DFT results

DFT-r2SCAN run on monoclinic Fe2Rh6Ir (C2/m) finished: single-crystal elastic constant C11 = 423 GPa, single-crystal elastic constant C12 = 174 GPa, single-crystal elastic constant C13 = 157 GPa, single-crystal elastic constant C22 = 426 GPa, single-crystal elastic constant C23 = 149 GPa, single-crystal elastic constant C33 = 447 GPa
DFT-r2SCAN run on triclinic Sr7Ir4O19 (P-1) finished: single-crystal elastic constant C24 = -2.7 GPa, single-crystal elastic constant C25 = 0.8 GPa, single-crystal elastic constant C26 = -3.0 GPa, single-crystal elastic constant C34 = 1.2 GPa, single-crystal elastic constant C35 = 6.8 GPa, single-crystal elastic constant C36 = -5.9 GPa
DFT-r2SCAN run on orthorhombic Zr2Zn3In3 (Pmmm) finished: single-crystal elastic constant C44 = 68.1 GPa, single-crystal elastic constant C55 = 64.8 GPa, single-crystal elastic constant C66 = 66.6 GPa
r²SCAN+U run on NH4NaMnP2O7·3H2O (Cc) finished: single-crystal elastic constant C44 = 21.9 GPa, single-crystal elastic constant C55 = 28.3 GPa, single-crystal elastic constant C66 = 28.2 GPa, single-crystal elastic constant C15 = -2.5 GPa, single-crystal elastic constant C25 = -2.1 GPa, single-crystal elastic constant C35 = -0.6 GPa
DFT-r2SCAN run on Sr2(SeO4)F2 (C2/c) finished: single-crystal elastic constant C44 = 39.7 GPa, single-crystal elastic constant C55 = 23.3 GPa, single-crystal elastic constant C66 = 26.1 GPa, single-crystal elastic constant C15 = -17.7 GPa, single-crystal elastic constant C25 = 10.6 GPa, single-crystal elastic constant C35 = 11.6 GPa